LaAgMoWO8 [I-4] by HSE06 hybrid DFT → unit cell volume 341.4 Å³, number of atoms in the cell 24
Zn2Sn2Sb3P [C2] by HSE06 hybrid DFT → unit cell volume 466.7 Å³, number of formula units Z 2, volume per atom 29.17 Å³
HfCrAg [P4/nmm] by mBEEF → unit cell volume (6 atoms) 97.29 Å³
Ti4MoC2N3 [P63/mmc] by r2SCAN meta-GGA → unit cell volume (Z = 2) 194.6 Å³, volume per atom 9.730 Å³
Ga2GeTe4 [Pnma] by r2SCAN+rVV10 → unit cell volume 826.6 Å³, number of atoms in the cell 28, volume per atom 29.52 Å³
AuAg4 [I4/m] by r2SCAN meta-GGA → unit cell volume (10 atoms) 173.3 Å³, volume per atom 17.33 Å³
ZnSO4·7H2O [P212121] by revPBE → unit cell volume (Z = 4) 1070 Å³
Ba2SrIn2As2P2 [Cm] by HSE06 hybrid DFT → unit cell volume 526.4 Å³, number of formula units Z 2, volume per atom 29.24 Å³
MnH2 [Fm-3m] by PET-OMat-S (machine-learned potential) → unit cell volume 74.41 Å³, number of atoms in the cell 12, volume per atom 6.201 Å³
CSi7 [R3] by Tersoff (force field) → unit cell volume (hexagonal axes) 373.2 Å³, number of formula units Z 3, volume per atom 15.55 Å³
Tl2PdCl3Br [Amm2] by vdW-DF3-opt2 → unit cell volume (14 atoms) 428.9 Å³, volume per atom 30.63 Å³
Ni3In2O6 [C2/m] by r2SCAN meta-GGA → unit cell volume 244.6 Å³, number of atoms in the cell 22, volume per atom 11.12 Å³
InAuO [P4/mmm] by SevenNet-l3i5 (machine-learned potential) (remark: doubtful: it relaxed to a cell whose proportions differ from the given one's by over 8%) → unit cell volume 50.98 Å³, number of formula units Z 1, volume per atom 16.99 Å³
Ru3Rh3Ge8 [I-4] by r2SCAN meta-GGA → unit cell volume 442.4 Å³, number of atoms in the cell 28
Ta2NbC3 [I4/mmm] by PET-OMat-S (machine-learned potential) → unit cell volume 135.6 Å³, number of atoms in the cell 12
Ti2Cu4Ni2B [I4/mmm] by HSE06 hybrid DFT → unit cell volume 217.2 Å³, number of atoms in the cell 18, volume per atom 12.07 Å³